When a (111)-oriented surface of Na<sub>3</sub>In(PO<sub>4</sub>)<sub>2</sub> (space group No. 12) (a half-occupied layer of Na termination above O, from the bulk band edges) is calculated with r2SCAN meta-GGA, the surface electron affinity is 2.2 eV. We ran r2SCAN+rVV10 on RuS<sub>2</sub>(100) on top of CaS(100) and found that its work of separation is 1.08 J/m², its shortest distance across is 2.69 Å and its interface dipole is 1.44 eV. We ran r2SCAN+U on RbCeBe<sub>2</sub>Cl<sub>8</sub> (space group No. 148) and found that its site moments (Ce) is 1.00 μB. We ran r2SCAN meta-GGA on YWC<sub>2</sub> (space group No. 62) and found that its elastic constant (C11) is 400 GPa, its elastic constant (C12) is 133 GPa, its elastic constant (C13) is 138 GPa, its elastic constant (C22) is 315 GPa, its elastic constant (C23) is 150 GPa and its elastic constant (C33) is 386 GPa. We ran r2SCAN meta-GGA on MgZrCu<sub>2</sub> (space group No. 225) and found that its states at the Fermi level is 0.39 per eV per atom. We ran r2SCAN meta-GGA on PtGeSe (space group No. 14) and found that its permittivity at 633 nm (ε1) is 27 and its permittivity at 633 nm (ε2) is 18. We ran r2SCAN meta-GGA on Ag<sub>2</sub>MnGaS<sub>4</sub> (space group No. 82) and found that its bulk modulus is 65 GPa. When TbPaGe2O8 (space group I-4m2) is calculated with r2SCAN meta-GGA, the mean Bader charge (Tb) is 2.28 e, the mean Bader charge (Pa) is 3.12 e, the mean Bader charge (Ge) is 2.47 e and the mean Bader charge (O) is -1.29 e. We ran HSE06 with spin–orbit coupling on electrons in AgCuS (space group Cmcm) and found that its Seebeck coefficient at 600 K (doping 1e+18 per cm³) is -595 μV/K, its Seebeck coefficient at 600 K (doping 1e+19 per cm³) is -400 μV/K, its Seebeck coefficient at 600 K (doping 1e+20 per cm³) is -230 μV/K and its Seebeck coefficient at 600 K (doping 1e+21 per cm³) is -94 μV/K. We ran phonons alone in r2SCAN, at 300 K on YBeSi (space group No. 187) (spin-orbit: if heavy) and found that its phonon-limited resistivity at 300 K is 16.08 μΩ cm and its mean free path of electrons at 300 K in r2SCAN, with any correction for spin-orbit coupling is 9.6 nm. We ran r2SCAN's bands fitted to HSE06's (with spin-orbit coupling) on lithium phosphide (space group No. 194) and found that its band gap of the bands used, in HSE06 with spin-orbit coupling is 1.10 eV. We ran r2SCAN+rVV10 on VPdCuP2 (space group P-4m2) and found that its volume is 16 Å³/atom. We ran r2SCAN meta-GGA on Sc<sub>6</sub>InAs<sub>2</sub>Te<sub>3</sub> (space group No. 12) and found that its mean Bader charge (Sc) is 1.58 e, its mean Bader charge (In) is -1.66 e, its mean Bader charge (As) is -1.86 e and its mean Bader charge (Te) is -1.36 e. When GaAlPAs (space group Pmm2) (-3% biaxial strain in the (001) plane) is calculated with MS2, the volume is 21 Å³/atom. We ran r2SCAN+rVV10 on VP<sub>2</sub>O<sub>4</sub>Cl<sub>7</sub> (space group No. 2) and found that its energy above hull is 0.0 meV/atom, its cohesive energy is 3.92 eV/atom and its density is 2.33 g/cm³. When Hf2Se3S (space group P-3m1) (at 300 K) is calculated with r2SCAN+rVV10, the cubic forces at classical thermal displacements percent of harmonic is 17, the four phonon percent of heat carrying phonons scattering is 6 and the tunnelling percent of conductivity is 3. We ran r2SCAN meta-GGA on KCr(SeO<sub>4</sub>)<sub>2</sub> (space group No. 12) and found that its electrons per atom (filled shells, K 3p) is 6.0, its band centre from the valence band top (filled shells, K 3p) is -11.58 eV, its electrons per atom (filled shells, Cr 3d) is 4.0, its band centre from the valence band top (filled shells, Cr 3d) is -2.03 eV, its electrons per atom (filled shells, Se 4p) is 1.4 and its band centre from the valence band top (filled shells, Se 4p) is -6.53 eV. We ran r2SCAN with spin–orbit coupling on electrons in Cu2MgSiSe4 (space group Pmn21) and found that its Seebeck coefficient at 300 K (doping 1e+18 per cm³) is -272 μV/K, its Seebeck coefficient at 300 K (doping 1e+19 per cm³) is -106 μV/K and its Seebeck coefficient at 300 K (doping 1e+20 per cm³) is -40 μV/K. We ran r2SCAN+U on cobalt dioxide (space group No. 12) and found that its largest atomic moment is 0.88 μB, its magnetisation is 0.00 T and its lead of parallel spins over the best other order is -11 meV per magnetic atom. We ran HSEsol on perovskite lanthanum rhodate and found that its calculated least direct gap is 2.13 eV. Measurements on it find a band gap of 1.6 eV. We ran r2SCAN meta-GGA on La on Hf's site next to Ta on Hf's site in HfO2 (space group Pca21) (remark: the host may rearrange around La_Hf–Ta_Hf(+2)) and found that its transition level above valence band (+2/+1) is -0.13 eV. When Ti<sub>3</sub>VC<sub>2</sub> (space group No. 74) is calculated with r2SCAN meta-GGA, the states at the Fermi level is 0.49 per eV per atom. When In12SnBi7 (space group R-3) is calculated with r2SCAN+rVV10, the states at the Fermi level is 0.41 per eV per atom. When a phosphorus-on-cadmium antisite defect in chalcopyrite cadmium tin phosphide (space group No. 122) (in the growth that favours it most) is calculated with r2SCAN+rVV10 with HSE06 band edges, the formation energy with Fermi level at valence band top (charge +3) is 1.03 eV, the formation energy with Fermi level at valence band top (charge +2) is 1.08 eV, the formation energy with Fermi level at valence band top (charge +1) is 1.35 eV, the formation energy with Fermi level at valence band top (charge 0) is 2.37 eV and the formation energy with Fermi level at valence band top (charge -1) is 3.52 eV.